lanthanum titanium oxide glass (Ti/(La+Ti) = 0.39) was studied in r2SCAN+rVV10 (remark: a learned potential made the glass), where its isochoric specific heat capacity from harmonic phonons at 500 K equals 0.469 J/g·K and its isochoric specific heat capacity from harmonic phonons at 600 K equals 0.481 J/g·K.
BaF₄Pb (P4/mmm, tetragonal) was studied in r2SCAN, where its Ba 5p PDOS per atom integrated over occupied states equals 5.9, its barium 5p band centre (filled states only, valence band top at zero) equals -9.48 eV, its Pb 6s PDOS per atom integrated over occupied states equals 1.9, its lead 6s band centre (filled states only, valence band top at zero) equals -4.40 eV, its Pb 6p PDOS per atom integrated over occupied states equals 0.7 and its lead 6p band centre (filled states only, valence band top at zero) equals -3.03 eV.
Within r2SCAN+U+rVV10, Br₆Ga₂InTi (P1̄, triclinic) is found to have an electron band mass of 2.90 m_e.
Within r2SCAN+rVV10, Br₂Cl₂In₂Pb (C2/m, monoclinic) is found to have a Br 4p PDOS per atom integrated over occupied states of 5.4, a bromine 4p band centre (filled states only, valence band top at zero) of -2.54 eV, a Cl 3p PDOS per atom integrated over occupied states of 5.4 and a chlorine 3p band centre (filled states only, valence band top at zero) of -3.00 eV.